{"formula": "AsBaCaCdP", "sg": "Cmc2_1", "xc": "PET-MAD-S 1.6 (machine-learned potential)", "Voigt–Reuss–Hill shear modulus [GPa]": 29.76, "Hill-averaged Young's modulus [GPa]": 73.04, "VRH Poisson's ratio": 0.227, "longitudinal wave velocity of the polycrystalline aggregate [km/s]": 4.200, "transverse elastic wave velocity in the polycrystal [km/s]": 2.495, "Debye temperature derived from elastic moduli [K]": 272.5}
{"formula": "Na2TiCrTe4 (sodium titanium chromium telluride)", "sg": "P2/m", "xc": "MACE-MPA-0 (machine-learned potential)", "Voigt–Reuss–Hill shear modulus [GPa]": 16.42, "Hill-averaged Young's modulus [GPa]": 42.07, "VRH Poisson's ratio": 0.281, "longitudinal wave velocity of the polycrystalline aggregate [km/s]": 3.278, "transverse elastic wave velocity in the polycrystal [km/s]": 1.809, "Debye temperature derived from elastic moduli [K]": 199.7}